DFT results

CsNaAs₂O₆ (P1, no. 1); r2SCAN; density 3.55 g/cm³; cohesive energy 4.08 eV/atom
NaH₃S₂ (C2/m, no. 12); the Bethe-Salpeter equation (on r2SCAN's bands); total oscillator strength of the first bright exciton 0.21 per nm³; height of the lowest singlet exciton above the lowest triplet 504.1 meV; binding energy of the lowest singlet exciton by the Bethe-Salpeter equation 1.299 eV; height of the first bright exciton above the lowest singlet 24 meV
Ba3Sc2O5Te (P4/mmm); r2SCAN with independent particles and G0W0's gap, where absorption reaches 1 per μm; photon energy at which absorption reaches 1 per μm 3.73 eV
CrSI (P4₂/mmc, no. 131); r2SCAN; hole mass in the heaviest direction 3.84 mₑ; holes' distance to the next band at their edge 0.50 eV; electrons' least distance to the next band, among the states near their edge 0.07 eV; holes' least distance to the next band, among the states near their edge 0.18 eV
ScPdCuSi₂ (I-4m2, no. 119); r2SCAN; density 5.90 g/cm³; energy above competing phases -8 meV/atom; cohesive energy 4.97 eV/atom; states at Fermi level 0.31 per eV per atom
zinc-blende BP (F-43m), -1.5% biaxial strain in the (111) plane; WC; mean electron mass 0.32 m_e; vs experiment: unstrained BP (zincblende, F-43m): electron mass 0.67 m_e (300 K)
zirconium(IV) oxide (ZrO₂) (P4₂/nmc, no. 137), [110] axis strained by +2%, remaining dimensions unchanged; GW (G₀W₀@PBE); computed smallest direct gap 5.426 eV; vs experiment: ZrO2 (tetragonal, P42/nmc): smallest direct gap 5.87 eV (film, nanostructure, 5 nm layers in Al2O3 nanolaminate, Al2O3 absorption subtracted, optical transmission and reflection)
CoNbTe₂ (P2₁/c, no. 14); r2SCAN+rVV10; largest atomic moment 1.23 μB; magnetisation 0.00 T; size of the spin polarisation at Fermi level 0.0 %; lead of parallel spins over the best other order -8 meV per magnetic atom